[r2SCAN meta-GGA] GaAl2C (space group P-3m1): E_f = -0.03 eV atom⁻¹
[r2SCAN meta-GGA] Pd5AuSn2 (space group #123): E_f = -0.42 eV atom⁻¹
[r2SCAN+U] K2NiRh3F12 (space group #166): E_f = -2.12 eV atom⁻¹
[r2SCAN meta-GGA] YNiZn (space group #189): E_f = -0.42 eV atom⁻¹
[r2SCAN meta-GGA] Sc7Co2Te2 (space group #44): E_f = -0.59 eV atom⁻¹
[r2SCAN+D4+SOC] Hg5Cu (space group #123): E_f = 0.08 eV atom⁻¹
[r2SCAN+U] CrWO3 (space group P21/c): E_f = -1.84 eV atom⁻¹
[r2SCAN meta-GGA] Mg2IrSn (space group #194): E_f = -0.45 eV atom⁻¹
[DFT (PBEsol)] ordered IrNiGe0.5Si0.5 (space group #99): E_f = -0.35 eV atom⁻¹
[r2SCAN meta-GGA] TiNi9Zn2 (space group #123): E_f = -0.23 eV atom⁻¹
[r2SCAN meta-GGA] MnCo4In (space group #216): E_f = 0.00 eV atom⁻¹
[HSE06 hybrid DFT] MgV5O12 (space group #5) (remark: doubtful: it includes the strain energy of another functional's geometry): E_f = -2.52 eV atom⁻¹